Simulation summary

* K2SmMoO4(PO4) (space group Ibca, orthorhombic): r2SCAN isochoric heat capacity (50 K) 66 J/(mol K), isochoric heat capacity (100 K) 133 J/(mol K), isochoric heat capacity (200 K) 202 J/(mol K), isochoric heat capacity (298 K) 240 J/(mol K), isochoric heat capacity (600 K) 292 J/(mol K), isochoric heat capacity (1000 K) 311 J/(mol K)
* KAsF6 (space group R-3, rhombohedral): r2SCAN isochoric heat capacity (50 K) 48.8 J/(mol K), isochoric heat capacity (100 K) 83.2 J/(mol K), isochoric heat capacity (200 K) 130.4 J/(mol K), isochoric heat capacity (298 K) 157.6 J/(mol K), isochoric heat capacity (600 K) 186.4 J/(mol K), isochoric heat capacity (1000 K) 194.4 J/(mol K)
* YTiO3 (space group Cc, monoclinic): r²SCAN+U isochoric heat capacity (50 K) 10.5 J/(mol K), isochoric heat capacity (100 K) 35.5 J/(mol K), isochoric heat capacity (200 K) 76.5 J/(mol K), isochoric heat capacity (298 K) 97.0 J/(mol K), isochoric heat capacity (600 K) 116.5 J/(mol K), isochoric heat capacity (1000 K) 121.5 J/(mol K)
* monoclinic NbTe2 (space group C2/m): r²SCAN+rVV10 isochoric heat capacity (50 K) 28.8 J/(mol K), isochoric heat capacity (100 K) 54.0 J/(mol K), isochoric heat capacity (200 K) 68.1 J/(mol K), isochoric heat capacity (298 K) 71.7 J/(mol K), isochoric heat capacity (600 K) 74.1 J/(mol K), isochoric heat capacity (1000 K) 74.4 J/(mol K)
* Sr4PbI4 (space group C2/m, monoclinic): r²SCAN+rVV10 isochoric heat capacity (50 K) 146.7 J/(mol K), isochoric heat capacity (100 K) 198.9 J/(mol K), isochoric heat capacity (200 K) 217.8 J/(mol K), isochoric heat capacity (298 K) 221.4 J/(mol K), isochoric heat capacity (600 K) 224.1 J/(mol K), isochoric heat capacity (1000 K) 224.1 J/(mol K)
* AgZnCr4Se8 (space group F-43m, cubic): r2SCAN isochoric heat capacity (50 K) 99 J/(mol K), isochoric heat capacity (100 K) 221 J/(mol K), isochoric heat capacity (200 K) 307 J/(mol K), isochoric heat capacity (298 K) 329 J/(mol K), isochoric heat capacity (600 K) 344 J/(mol K), isochoric heat capacity (1000 K) 347 J/(mol K)
* C4H5FO2 (space group P2_1/c, monoclinic): r²SCAN+rVV10 isochoric heat capacity (50 K) 36 J/(mol K), isochoric heat capacity (100 K) 65 J/(mol K), isochoric heat capacity (200 K) 96 J/(mol K), isochoric heat capacity (298 K) 124 J/(mol K), isochoric heat capacity (600 K) 191 J/(mol K), isochoric heat capacity (1000 K) 235 J/(mol K)
* VO2(M1) (VO2) (space group P2_1/c, monoclinic): r²SCAN+U isochoric heat capacity (50 K) 4.5 J/(mol K), isochoric heat capacity (100 K) 18.3 J/(mol K), isochoric heat capacity (200 K) 42.6 J/(mol K), isochoric heat capacity (298 K) 55.8 J/(mol K), isochoric heat capacity (600 K) 69.0 J/(mol K), isochoric heat capacity (1000 K) 72.6 J/(mol K); vs observed: heat capacity 14.2 cal/(mol K) (298 K)